## a-AlHfSiLaON (27.4 at.% Al, 5.1 at.% Hf, 3.5 at.% Si, 3.1 at.% La, 56.6 at.% O and 4.3 at.% N)
r²SCAN+rVV10 results
remark: a learned potential made the glass; this method failed its lab check; its conductivities tend to be low
thermal conductivity (Allen-Feldman, 300 K): 1.02 W/(m·K)
α(300 K): 0.435 mm²/s